{"compound": "MgZrP2", "space_group": "R-3m", "method": "GGA-PBEsol", "minimum optical phonon frequency ω_min at the Γ point (imaginary modes negative) [cm⁻¹]": 146.1, "isotropically averaged linear thermal expansion coefficient (TEC) at 300 K [10⁻⁶/K]": 10.68, "average Grüneisen parameter at 300 K": 1.505, "constant-pressure heat capacity at 300 K [J/(mol K)]": 92.04, "entropy at 298.15 K [J/(mol K)]": 108.72}
{"compound": "VSn2Se6", "space_group": "P-31m", "system": "two-dimensional (2D) nanosheet, N = 2 layers", "method": "PBEsol+DMFT", "electronic specific-heat coefficient γ [mJ/(mol K²)]": 9.063}